Calculations on NaLiNb$_{2}$O$_{4}$ (sodium lithium niobium oxide) (P-6m2, hexagonal) (2 + 2 superlattice) with PBEsol yield an E$_{form}$ of -2.4 eV per atom.